Calculated properties

With r2SCAN + SOC, we obtain for orthorhombic NaF2 (space group Immm) a magnetocrystalline anisotropy constant of 0.041 MJ/m³ and a magnetocrystalline anisotropy (MCA) of 0.0048 meV per magnetic atom. With r2SCAN + SOC, we obtain for cubic ZrFeZn4 (space group F-43m) a magnetocrystalline anisotropy constant of 0.084 MJ/m³. Calculations on cubic La12Co6Sb (space group Im-3) with r2SCAN + SOC yield a magnetocrystalline anisotropy constant of 0.086 MJ/m³ and a magnetocrystalline anisotropy (MCA) of 0.047 meV per magnetic atom. Calculations on quaternary Heusler TaFeCoAl with r2SCAN + SOC yield a magnetocrystalline anisotropy constant of -2.20 MJ/m³ and a magnetocrystalline anisotropy (MCA) of -0.36 meV per magnetic atom.